Y-124 (Y-124) by r²SCAN+U => magnetic moment 0.99 μB/formula unit
sodium cerium beryllium hydride NaCeBe2H8 [R-3, rhombohedral] by DFT-r2SCAN => magnetic moment 1.00 μB/formula unit
α-sodium trioxovanadate(V) by DFT-PBEsol => magnetic moment 0.00 μB/formula unit
chromium tungsten chloride CrWCl6 [P-31m, trigonal] by r²SCAN+U+rVV10 => magnetic moment 6.0 μB/formula unit